- PbNbSe2 (space group P-6m2): r2SCAN+rVV10 cell volume (Z = 1) 96.88 Å³, volume per atom 24.22 Å³
- BaFeAlO4 (space group C2, #5): r2SCAN+U unit cell volume 438.5 Å³, number of atoms in the cell 28, volume per atom 15.66 Å³